Computed values

1. SnGe3O8 (C2/m, no. 12), under uniaxial strain of +2% in the [100] direction: DFT-r2SCAN longest distance from Ge to its first shell of neighbours 1.968 Å, mean transverse strain -0.649 %